crystal	symmetry	method	flat-lens zone efficiency η under 633 nm illumination [%]
MgZn4Te5	#82	Meep, on r2SCAN with the gap of HSE06	77.6
Cu2Nb4O11	#9	Meep, on r2SCAN with the gap of HSE06	66.9